Calculated properties

PbSnNb$_{2}$S$_{4}$ (P3m1) (element: Sn) was studied in r2SCAN+rVV10, calibrated, where its δ$_{IS}$(¹¹⁹Sn) equals 2.99 mm/s.